Calculated properties

| Compound | Functional | Lowest optical-branch frequency at the BZ center (negative for an imaginary mode) [1/cm] | Tr(κL)/3 at 300 K [W/mK] | Basal-plane (⊥ c) lattice thermal conductivity at T = 300 K [W/mK] | κL,c(300 K) [W/mK] | Average lattice thermal conductivity of the isotopically pure crystal at 300 K [W/mK] |
|---|---|---|---|---|---|---|
| chalcopyrite magnesium silicon phosphide | PET-OMAD-S (machine-learned potential) | 111.7 | 16.28 | 16.73 | 15.37 | 16.57 |